Simulation summary

* Mn2Ge (P4/nmm): r2SCAN meta-GGA net moment 0.00 μB/formula unit
* FeCoC2O6 (P-1): r2SCAN meta-GGA net moment 0.00 μB/formula unit
* tetragonal CaTiO3 perovskite: r2SCAN meta-GGA net moment 0.00 μB/formula unit
* Ba2Pd4GaSn (P21/m): r2SCAN+rVV10 net moment 0.00 μB/formula unit
* InAl3N4 (Pmn21): HSE06 hybrid DFT net moment 0.00 μB/formula unit
* GaCrGeS5 (P-1): r2SCAN+rVV10 (remark: the magnetic order is undecided) net moment 3.00 μB/formula unit
* Ca4In2Te5 (R-3m): r2SCAN meta-GGA net moment 0.00 μB/formula unit
* Re2Os5B4 (R-3m): r2SCAN meta-GGA net moment 0.00 μB/formula unit
* Ni4Co2AuIn3 (Pm): r2SCAN meta-GGA (remark: another spin order may be lower) net moment 4.94 μB/formula unit
* Li2ZnIn (F-43m): r2SCAN+rVV10 net moment 0.00 μB/formula unit
* Co2PdNi6 (C2/m): BLYP (remark: another spin order may be lower) net moment 7.64 μB/formula unit
* Ba3BiAs4 (Immm): r2SCAN+rVV10 net moment 0.00 μB/formula unit
* Ba2Mn2PuN6 (R-3m): r2SCAN meta-GGA net moment 0.00 μB/formula unit
* Sr2PdC6H3 (P-3c1): r2SCAN+rVV10 net moment 0.00 μB/formula unit
* InMnGaCl6 (P312): DFT (PBEsol) (remark: another spin order may be lower) net moment 5.00 μB/formula unit
* MnPdAs (F-43m): DFT (PBE) net moment 4.07 μB/formula unit
* MnPtCu2 (I4/mmm): HSE06 hybrid DFT net moment 4.50 μB/formula unit
* SrGaSi (P-6m2): r2SCAN meta-GGA net moment 0.00 μB/formula unit
* CaY2O4 (Cmcm): r2SCAN meta-GGA net moment 0.00 μB/formula unit
* ThZn4 (I4/mmm): r2SCAN meta-GGA net moment 0.00 μB/formula unit
* BaCa7Mn15BeP16 (P3m1): r2SCAN meta-GGA net moment 0.00 μB/formula unit
* TaMnP (Pnma): r2SCAN meta-GGA net moment 0.00 μB/formula unit
* FeAsO4 (Pnma): r2SCAN+U net moment 0.00 μB/formula unit
* KNa3WO5 (C2/m): r2SCANh net moment 0.00 μB/formula unit
* Mn3ScCr2O9 (P63cm): r2SCAN meta-GGA net moment 10.00 μB/formula unit
* AgCd2AlSe4 (I-42m): r2SCAN+rVV10 net moment 0.00 μB/formula unit
* MnFe6Al5 (Cmmm): MGGAC (remark: other calculations of this phase find no net moment) net moment 14.42 μB/formula unit
* TiCu2 (Fd-3m): DFT (PBEsol) (remark: another spin order may be lower) net moment 1.68 μB/formula unit
* TlBa2Hf2TaO9 (P-3m1): r2SCAN meta-GGA net moment 0.00 μB/formula unit
* Ni2Ga6B4O17 (Cm): PBE+U (remark: another spin order may be lower) net moment 4.00 μB/formula unit
* Ba8Bi2O11 (P-1): r2SCAN meta-GGA net moment 0.00 μB/formula unit
* Bi2IrO5 (Pbam): r2SCAN+rVV10 net moment 0.00 μB/formula unit